Calculated properties

According to r2SCAN+rVV10, Na2MnPa2Se6 [C2/m] has a unit-cell volume of 597.1 Å³, a number of atoms in the cell of 22 and a volume per atom of 27.14 Å³. According to r2SCAN+rVV10, NdNiSb [P63/mmc] has a unit-cell volume of 134.4 Å³ and a number of atoms in the cell of 6. At the r²SCAN level, LiSn$_2$I$_5$ [#5] shows a conventional cell volume (Z = 2) of 642.2 Å³. At the rSCAN level, NbVW$_2$ [#216] shows a unit cell volume of 251.0 Å³ and a number of formula units Z of 4. According to PBEsol, BaRuAsF [#129] has a conventional cell volume (8 atoms) of 160.9 Å³. At the r2SCAN+U level, CaVO3 [P21/c] shows a unit cell volume (20 atoms) of 215.0 Å³ and a volume per atom of 10.75 Å³. According to r²SCAN, Y3VO6 [R-3] has a conventional cell volume (hexagonal axes) of 813.6 Å³ and a number of atoms in the cell of 60. At the SCAN level, Li3Tl [Fm-3m] shows a unit-cell volume of 284.0 Å³, a number of atoms in the cell of 16 and a volume per atom of 17.75 Å³.